First-principles data

double perovskite MoFeBa2O6 (space group Fm-3m)
functional: PBE
cell volume (40 atoms): 536.8 Å³

Ba2TiNbO6 (barium titanium niobium oxide) (space group P4/mmm)
functional: PBE
cell volume: 135.7 Å³
number of formula units Z: 1

Ba2CuZn intermetallic (space group R3m)
functional: HSE06
cell volume (hexagonal axes): 470.8 Å³
number of formula units Z: 3

BaPbPtO3 (space group C2/m)
functional: HSE06
remark: doubtful: this method may have relaxed the cell to another structure than the given one
cell volume: 412.4 Å³
number of formula units Z: 4

CsGaH4 (cesium gallium hydride) (space group F-43m)
functional: SCAN+rVV10
cell volume (Z = 4): 465.3 Å³

C6H14Cl6N2Pt (space group R-3m)
functional: r2SCAN+rVV10
cell volume (hexagonal axes): 1897 Å³
number of atoms in the cell: 174

FrRbK2Cl4 (francium rubidium potassium chloride) (space group P2/m)
functional: PBEsol
cell volume: 278.4 Å³
number of formula units Z: 1

LaPd7Cu5 intermetallic (space group Imm2)
functional: r²SCAN
cell volume: 387.9 Å³
number of atoms in the cell: 26
volume per atom: 14.92 Å³